Simulation summary

With DFT-r2SCAN, we obtain for Pd3Hf2Mg [No. 123] an electronic DOS at the Fermi energy of 0.66 per eV per atom. Calculations on Ba3Ag4Au2 [C2/m] with DFT-r2SCAN yield an electronic DOS at the Fermi energy of 0.33 per eV per atom. Calculations on LaRuZn11 [C2/m] with DFT-r2SCAN yield an electronic DOS at the Fermi energy of 0.36 per eV per atom. With DFT-r2SCAN, we obtain for Li7Pb2 [P-3m1] an electronic DOS at the Fermi energy of 0.22 per eV per atom. Calculations on SnCs3Sb3 [No. 8] with r2SCAN+rVV10 yield an electronic DOS at the Fermi energy of 0.022 per eV per atom. With r2SCAN+U, we obtain for Mo6O11 [No. 2] an electronic DOS at the Fermi energy of 0.069 per eV per atom. With DFT-r2SCAN, we obtain for In3AgMg2 [No. 25] an electronic DOS at the Fermi energy of 0.38 per eV per atom. Calculations on NpTl2CsI8 [No. 2] with r2SCAN+U yield an electronic DOS at the Fermi energy of 0.051 per eV per atom. With DFT-r2SCAN, we obtain for Ir5WMg2B2 [No. 127] an electronic DOS at the Fermi energy of 0.18 per eV per atom. With DFT-r2SCAN, we obtain for Sn2ZnAu6 [No. 65] an electronic DOS at the Fermi energy of 0.36 per eV per atom. Calculations on V2InCl6 [No. 162] with r2SCAN+U+rVV10 yield an electronic DOS at the Fermi energy of 0.042 per eV per atom. With DFT-r2SCAN, we obtain for In4ZnBa5 [No. 123] an electronic DOS at the Fermi energy of 0.77 per eV per atom. Calculations on Zn2Cu2Ni5 [No. 2] with DFT-r2SCAN yield an electronic DOS at the Fermi energy of 0.87 per eV per atom. Calculations on Cu2Pt3Pd2 [No. 12] with DFT-r2SCAN yield an electronic DOS at the Fermi energy of 1.07 per eV per atom. With DFT-r2SCAN, we obtain for PdNb2Ti3 [No. 123] an electronic DOS at the Fermi energy of 1.03 per eV per atom. Calculations on Pd12Te [No. 2] with DFT-r2SCAN yield an electronic DOS at the Fermi energy of 1.09 per eV per atom. With DFT-r2SCAN, we obtain for ZnCoTi3 [No. 11] an electronic DOS at the Fermi energy of 0.63 per eV per atom. Calculations on PtIrMg2 [No. 123] with DFT-r2SCAN yield an electronic DOS at the Fermi energy of 0.34 per eV per atom. Calculations on Zr3Mn3S8 [No. 166] with DFT-r2SCAN yield an electronic DOS at the Fermi energy of 0.29 per eV per atom. Calculations on L21 GaTiNi2 with DFT-r2SCAN yield an electronic DOS at the Fermi energy of 0.84 per eV per atom. With DFT-r2SCAN, we obtain for Pt6SrB4 [No. 164] an electronic DOS at the Fermi energy of 0.27 per eV per atom. Calculations on Rh2CaBaSi2 [No. 99] with r2SCAN+rVV10 yield an electronic DOS at the Fermi energy of 0.45 per eV per atom. With DFT-r2SCAN, we obtain for Cu4RhY [No. 65] an electronic DOS at the Fermi energy of 0.32 per eV per atom. With r2SCAN+rVV10, we obtain for Y2CaSrSe4 [No. 10] an electronic DOS at the Fermi energy of 0.37 per eV per atom. Calculations on In2Zr6C [No. 123] with DFT-r2SCAN yield an electronic DOS at the Fermi energy of 0.75 per eV per atom. Calculations on ZrPu2NiS5 [No. 36] with DFT-r2SCAN yield an electronic DOS at the Fermi energy of 0.093 per eV per atom. Calculations on Co3Mn2Ge [No. 164] with DFT-r2SCAN yield an electronic DOS at the Fermi energy of 0.45 per eV per atom. With DFT-r2SCAN, we obtain for Pt9Tb2Ge3 [No. 15] an electronic DOS at the Fermi energy of 0.35 per eV per atom. Calculations on Fe2MnGe3 [No. 65] with DFT-r2SCAN yield an electronic DOS at the Fermi energy of 0.43 per eV per atom. Calculations on Pt8YSr3 [No. 160] with DFT-r2SCAN yield an electronic DOS at the Fermi energy of 0.83 per eV per atom. Calculations on PtRb5As2 [No. 194] with r2SCAN+rVV10 yield an electronic DOS at the Fermi energy of 0.26 per eV per atom. With DFT-r2SCAN, we obtain for IrV9 [No. 12] an electronic DOS at the Fermi energy of 1.15 per eV per atom.